* NiTaHfSi₂ (C2/m, #12): r2SCAN 5d-projected electron count per Hf site in the occupied bands 3.3, EF-referenced center of mass of the occupied Hf 5d partial DOS -3.07 eV, 5d-projected electron count per Ta site in the occupied bands 4.2, EF-referenced center of mass of the occupied Ta 5d partial DOS -2.56 eV, 3d-projected electron count per Ni site in the occupied bands 8.9, EF-referenced center of mass of the occupied Ni 3d partial DOS -2.72 eV
* beta-Zn₂BaAs₂, start: PBEsol: G0W0@PBEsol quasiparticle residue ZF at the Fermi surface in G₀W₀ starting from PBEsol 0.729, band narrowing at EF from PBEsol to G0W0 -30 %, G0W0 occupied bandwidth (PBEsol starting point) 5.76 eV
* PdNi₇ (Fm-3m, #225): r2SCAN net spin moment 0.70 μ_B/atom
* NiFeZr₂Sb₂ (R3m, #160): r2SCAN incompressibility 139 GPa
* IrNaRb₂Br₆ (P-3m1, #164): r2SCAN+rVV10 CBM effective mass 1.00 mₑ
* O3-RhNaO₂ (R-3m, #166), V_{O} defect: DD-RSH-CAM acceptor ionization energy (0/-) 2.78 eV, (0/-) acceptor level below the conduction band 1.57 eV, (-/2-) double acceptor level above the valence band 3.32 eV, (-/2-) double acceptor level below the conduction band 1.03 eV
* RhTi₂ (I4/mmm, #139), (001)-oriented surface, terminated by a half-occupied layer of Rh over Ti: r2SCAN azimuthally averaged tensile surface stress 1.6 N/m
* Au₇AgCa₂ (P-4m2, #115): r2SCAN volume 21.2 A^3/atom